First-principles data

Q: What does r2SCAN+U give for Ba2V3O8(OH) in P21/m?
A: The ∂E_g/∂p is -5.4 meV/GPa, the calculated V(dE_g/dV) is 0.44 eV, the calculated dE_g^dir/d ln V is 0.35 eV, the d ln M/d ln V is 0.17 and the K is 81.3 GPa.

Q: What does MACE-MPA-0 (machine-learned potential) give for Ca3Zn4 in Immm (remark: without LO-TO splitting)?
A: The highest optical phonon frequency at Γ is 161 cm-1.

Task: estimate the DFT-r2SCAN result for a neutral O vacancy defect in SrHfGeO5 in C2/c.
Answer: change in net magnetic moment per vacancy 0.00 μB

Task: estimate the DFT-r2SCAN result for BaRhPdAl5 in Imm2.
Answer: resistivity–mean free path product along the worst axis 26.8 ×10⁻¹⁶ Ω m²

Task: estimate the DFT-r2SCAN result for Ca3Pa2ZrN6 in C2/m.
Answer: minimum zirconium–nitrogen bond distance d_min 2.33 Å, minimum protactinium–nitrogen bond distance d_min 2.34 Å and minimum calcium–nitrogen bond distance d_min 2.53 Å

Q: What does DFT-r2SCAN give for Rb2Hf3OF12 in R-3m?
A: The mean Bader charge on rubidium atoms is 0.93 e, the mean Bader charge on hafnium atoms is 2.90 e, the mean Bader charge on oxygen atoms is -1.30 e and the mean Bader charge on fluorine atoms is -0.77 e.

Q: What does DFT-HSE06 give for CaIn2TiO6 in R3?
A: The calculated smallest direct gap is 4.36 eV and the calculated band gap in the presence of spin-orbit coupling is 4.30 eV.

Task: estimate the r2SCAN and r2SCAN+rVV10 result for rhombohedral ZnIn2S4.
Answer: static ε_r 12

Task: estimate the r2SCAN+rVV10 result for C20H32MnN6O12 in P-1.
Answer: C 2p electron count per atom (filled states) 2.5, occupied C 2p band center relative to the valence band maximum -6.65 eV, O 2p electron count per atom (filled states) 4.7 and occupied O 2p band center relative to the valence band maximum -5.13 eV

Q: What does DFT-r2SCAN give for Mg2InSbO6 in R3 (remark: without LO-TO splitting)?
A: The highest optical phonon frequency at Γ is 701 cm-1.

Q: What does DFT-PBEsol give for MgAg2SiSe4 in I-42m (-3% uniaxial strain along [001])?
A: The lowest optical phonon frequency at Γ (imaginary shown as negative) is 30.22 cm-1.

Task: estimate the DFT-r2SCAN result for the (1 0 1) NaAu2Al2 surface in P4/nmm.
Answer: surface energy per unit area 0.8 J m-2

Task: estimate the HSE06+SOC result for holes in the valence band of Sb2Se2S in R-3m.
Answer: Seebeck coefficient at 600 K and a carrier concentration of 1e+18 cm⁻³ 148 μV/K, Seebeck coefficient at 600 K and a carrier concentration of 1e+19 cm⁻³ 222 μV/K and Seebeck coefficient at 600 K and a carrier concentration of 1e+20 cm⁻³ 158 μV/K

Q: What does DFT-r2SCAN give for ThPdBeSi2 in I-4m2?
A: The calculated bandgap energy is 0.0 eV.

Q: What does r2SCAN+rVV10 give for PbAlBrCl4 in C2/m?
A: The hole effective mass at 2° from the c axis is 1.4 m_e, the m_h* (∥ b) is 1.5 m_e and the hole effective mass at 2° from the a* axis is 10 m_e.

Task: estimate the DFT-r2SCAN result for VCoNi6 in Amm2.
Answer: plasma frequency 3.28 eV, r.m.s. Fermi speed 2.28 ×10⁵ m/s, bulk resistivity × electron mean free path 12.9 ×10⁻¹⁶ Ω m², ħω_p,min 3.24 eV, maximum plasma energy ħω_p 3.30 eV and electrical resistivity times electron mean free path (ρ·λ) for transport along the best axis 12.5 ×10⁻¹⁶ Ω m²

Task: estimate the SCAN result for a neutral W vacancy defect in TiWMoAl in F-43m (32-atom cell, from the pure elements) (remark: doubtful: it includes the strain energy of another functional's geometry).
Answer: ΔE_f 1.8 eV

Q: What does DFT-r2SCAN give for HfZrTi2C2N2 in C2/m?
A: The a is 20.66 Å, the lattice parameter b is 3.163 Å, the unit cell dimension c is 5.474 Å, the density is 7.783 g/cm3, the average nearest-neighbor distance ⟨d_NN⟩ is 2.182 Å and the β angle of the conventional unit cell is 95.05 °.

Q: What does PET-OMat-S (machine-learned potential) give for Ti4MoWAl6 in C2/m (+1.6% uniaxial strain along [010], other dimensions held)?
A: The lowest optical phonon frequency at Γ (imaginary shown as negative) is 108.2 cm-1.

Q: What does r2SCAN+U+rVV10 give for Cu5MoCl12 in C2/m?
A: The atomic volume is 21 Å^3/atom.

Q: What does DFT-r2SCAN give for SrPd2GaSi in P4/nmm?
A: The a is 4.356 Å, the unit cell dimension c is 10.10 Å, the density is 6.903 g/cm3, the average nearest-neighbor distance ⟨d_NN⟩ is 2.653 Å and the Pd–neighbour distance averaged over the 4 closest atoms is 2.519 Å.

Q: What does DFT-r2SCAN give for SrFe4P12 in Im-3?
A: The imaginary part of the dielectric constant due to interband transitions at 0.5 eV is 28, the imaginary part of the dielectric constant due to interband transitions at 0.75 eV is 14, the imaginary part of the dielectric constant due to interband transitions at 1 eV is 5.4, the imaginary part of the dielectric constant due to interband transitions at 1.25 eV is 3.3, the imaginary part of the dielectric constant due to interband transitions at 1.5 eV is 5.2 and the imaginary part of the dielectric constant due to interband transitions at 2 eV is 4.7.

Task: estimate the r2SCAN+U result for α-VO(TeO3).
Answer: size of the spin moment per vanadium atom with spin-orbit interaction included 0.76 μB and total spin magnetization with SOC 1.00 μB per formula unit

Q: What does DFT-r2SCAN give for Nb3AuN in Cmcm?
A: The reflectivity for light of wavelength 450 nm is 55 %, the reflectivity for light of wavelength 550 nm is 56 %, the reflectivity for light of wavelength 633 nm is 56 % and the reflectivity for light of wavelength 650 nm is 57 %.